Compound, Symmetry, Functional, Result, experimental value
Hf2MoB6, P6/mmm, r2SCAN, energy above hull 71 meV/atom; cohesive energy 6.96 eV/atom; states at Fermi level 0.28 per eV per atom; unenhanced Sommerfeld coefficient 5.94 mJ/(mol K²); density 10.06 g/cm³; formation energy with spin-orbit coupling -0.792 eV/atom, -
HfFe3Si2, C2/m, r2SCAN, energy above hull 54 meV/atom; cohesive energy 5.36 eV/atom; states at Fermi level 0.38 per eV per atom; unenhanced Sommerfeld coefficient 5.34 mJ/(mol K²); density 8.25 g/cm³; formation energy with spin-orbit coupling -0.412 eV/atom, -
VNi14Sb, P4/mmm, r2SCAN, energy above hull 54 meV/atom; cohesive energy 4.56 eV/atom; states at Fermi level 1.19 per eV per atom; unenhanced Sommerfeld coefficient 44.8 mJ/(mol K²); density 9.26 g/cm³; formation energy with spin-orbit coupling -0.033 eV/atom, -
Sc3NiZn2, P4/mmm, r2SCAN, energy above hull 3 meV/atom; cohesive energy 3.70 eV/atom; states at Fermi level 0.67 per eV per atom; unenhanced Sommerfeld coefficient 9.48 mJ/(mol K²); density 5.14 g/cm³, -
YCrFe11, Imm2, r2SCAN, energy above hull 26 meV/atom; cohesive energy 4.51 eV/atom; states at Fermi level 0.45 per eV per atom; unenhanced Sommerfeld coefficient 13.7 mJ/(mol K²); density 7.23 g/cm³, -
Y6GaP2Se3, C2/m, r2SCAN, energy above hull 24 meV/atom; cohesive energy 5.31 eV/atom; states at Fermi level 0.27 per eV per atom; unenhanced Sommerfeld coefficient 7.6 mJ/(mol K²); density 5.20 g/cm³, -
ScRhIr2B2, Cmmm, r2SCAN, energy above hull 63 meV/atom; cohesive energy 6.72 eV/atom; states at Fermi level 0.24 per eV per atom; unenhanced Sommerfeld coefficient 3.30 mJ/(mol K²); density 12.03 g/cm³; formation energy with spin-orbit coupling -0.689 eV/atom, -
PtSc6Se3S2, C2/m, r2SCAN, energy above hull 57 meV/atom; cohesive energy 5.43 eV/atom; states at Fermi level 0.52 per eV per atom; unenhanced Sommerfeld coefficient 14.6 mJ/(mol K²); density 5.40 g/cm³; formation energy with spin-orbit coupling -1.814 eV/atom, -
Ag4ZnF7, C2/m, r2SCAN, energy above hull 47 meV/atom; cohesive energy 3.11 eV/atom; states at Fermi level 0.39 per eV per atom; unenhanced Sommerfeld coefficient 11.2 mJ/(mol K²); density 6.53 g/cm³, -
Fe4Ni5Pt, C2/m, r2SCAN, energy above hull 20 meV/atom; cohesive energy 4.91 eV/atom; states at Fermi level 0.60 per eV per atom; unenhanced Sommerfeld coefficient 14.1 mJ/(mol K²); density 10.17 g/cm³; formation energy with spin-orbit coupling -0.149 eV/atom, -
Fe3Ir3Si2, R3m, r2SCAN, energy above hull 79 meV/atom; cohesive energy 5.96 eV/atom; states at Fermi level 0.49 per eV per atom; unenhanced Sommerfeld coefficient 9.12 mJ/(mol K²); density 12.99 g/cm³; formation energy with spin-orbit coupling -0.355 eV/atom, -
LaCo2Sn2, P4/nmm, r2SCAN, energy above hull 143 meV/atom; cohesive energy 4.27 eV/atom; states at Fermi level 0.63 per eV per atom; unenhanced Sommerfeld coefficient 7.40 mJ/(mol K²); density 7.74 g/cm³; formation energy with spin-orbit coupling -0.293 eV/atom, -
ScNiRhSn, F-43m, r2SCAN, energy above hull 52 meV/atom; cohesive energy 5.04 eV/atom; states at Fermi level 0.49 per eV per atom; unenhanced Sommerfeld coefficient 4.64 mJ/(mol K²); density 8.53 g/cm³; formation energy with spin-orbit coupling -0.691 eV/atom, -
Ba2La4As3N2, I4/mmm, r2SCAN+rVV10, energy above hull 64 meV/atom; cohesive energy 5.15 eV/atom; states at Fermi level 0.27 per eV per atom; unenhanced Sommerfeld coefficient 7.0 mJ/(mol K²); density 5.84 g/cm³, -
Y2SbS, R-3m, r2SCAN+rVV10, energy above hull 49 meV/atom; cohesive energy 5.45 eV/atom; states at Fermi level 0.39 per eV per atom; unenhanced Sommerfeld coefficient 3.68 mJ/(mol K²); density 5.50 g/cm³; formation energy with spin-orbit coupling -1.809 eV/atom, -
K2CuCrSe4, Fddd, r2SCAN+rVV10, energy above hull 77 meV/atom; cohesive energy 3.41 eV/atom; states at Fermi level 0.41 per eV per atom; unenhanced Sommerfeld coefficient 7.68 mJ/(mol K²); density 4.03 g/cm³, -
CeEuTe4, P4mm, r2SCAN+rVV10, energy above hull 0.0 meV/atom; cohesive energy 4.24 eV/atom; states at Fermi level 0.92 per eV per atom; unenhanced Sommerfeld coefficient 13.08 mJ/(mol K²); density 7.18 g/cm³; formation energy with spin-orbit coupling -1.452 eV/atom, -
Zr3NiRh2Zn3, P-62m, r2SCAN, energy above hull 30 meV/atom; cohesive energy 4.72 eV/atom; states at Fermi level 0.66 per eV per atom; unenhanced Sommerfeld coefficient 13.95 mJ/(mol K²); density 8.30 g/cm³, -
ZrTiCS, P-3m1, r2SCAN, energy above hull 35 meV/atom; cohesive energy 6.69 eV/atom; states at Fermi level 0.19 per eV per atom; unenhanced Sommerfeld coefficient 1.76 mJ/(mol K²); density 5.43 g/cm³, -
AuCd3, P63cm, r2SCAN, energy above hull 0.0 meV/atom; cohesive energy 1.83 eV/atom; states at Fermi level 0.20 per eV per atom; unenhanced Sommerfeld coefficient 1.84 mJ/(mol K²); density 10.65 g/cm³; formation energy with spin-orbit coupling -0.176 eV/atom, "density 10.88 g/cm³ (Cu3P type, X-ray density, X-ray diffraction)"
Co5Ni, C2/m, r2SCAN, energy above hull 24 meV/atom; cohesive energy 4.70 eV/atom; states at Fermi level 0.86 per eV per atom; unenhanced Sommerfeld coefficient 12.18 mJ/(mol K²); density 9.10 g/cm³, -
Ba6PtAu2S, R3, r2SCAN, energy above hull 71 meV/atom; cohesive energy 3.73 eV/atom; states at Fermi level 0.51 per eV per atom; unenhanced Sommerfeld coefficient 12.0 mJ/(mol K²); density 5.74 g/cm³; formation energy with spin-orbit coupling -0.945 eV/atom, -
SrPd6SiAs3, P-6m2, r2SCAN, energy above hull 62 meV/atom; cohesive energy 4.23 eV/atom; states at Fermi level 0.57 per eV per atom; unenhanced Sommerfeld coefficient 14.9 mJ/(mol K²); density 8.80 g/cm³, -
TaNiP, Pnma, r2SCAN, energy above hull 0.0 meV/atom; cohesive energy 6.14 eV/atom; states at Fermi level 0.13 per eV per atom; unenhanced Sommerfeld coefficient 0.96 mJ/(mol K²); density 11.76 g/cm³; formation energy with spin-orbit coupling -0.808 eV/atom, -